Simulation summary

crystal, space group, system, method, remark, result
spinel Al₂CdS₄, -, p-type transport, HSE06 with spin–orbit coupling, -, highest power factor over relaxation time (300 K) 39 ×10¹⁰ W/(m K² s); highest power factor over relaxation time (600 K) 68 ×10¹⁰ W/(m K² s); highest power factor over relaxation time (900 K) 85 ×10¹⁰ W/(m K² s)
α-Bi₂O₅Se, -, conduction electrons, r2SCAN with spin–orbit coupling, -, highest power factor over relaxation time (300 K) 5.8 ×10¹⁰ W/(m K² s); highest power factor over relaxation time (600 K) 11 ×10¹⁰ W/(m K² s); highest power factor over relaxation time (900 K) 15 ×10¹⁰ W/(m K² s)
Ir₂ZnSe₄, Fd3̄m, conduction electrons, r2SCAN with spin–orbit coupling, "The undoped crystal's own electrons and holes change the coefficient by 10 μV/K or more up to 10¹⁹ per cm³ at 900 K, and the second set's often at heavier doping and lower temperature too. Those values hang on the gap, and on giving electrons and holes the same relaxation time. r2SCAN usually makes a gap too narrow. HSE06 gives these bands a gap of 1.59 eV", "highest power factor over relaxation time (with a coefficient of at least 100 microvolt per K, 300 K) 11 ×10¹⁰ W/(m K² s)"
ordered Sn₀.₈Ge₀.₂Te, I4, conduction electrons, HSE06 with spin–orbit coupling, -, "highest power factor over relaxation time (with a coefficient of at least 100 microvolt per K, 300 K) 8.0 ×10¹⁰ W/(m K² s); highest power factor over relaxation time (with a coefficient of at least 100 microvolt per K, 600 K) 76 ×10¹⁰ W/(m K² s)"